We ran optB88-vdW on BaCa3Zn4Sn4 (space group #12) (remark: doubtful: it includes the strain energy of another functional's geometry) and found that its energy of mixing ΔE_mix (reference states: BaZnSn and CaZnSn, both in space group P63/mmc) is 7.819 meV atom⁻¹.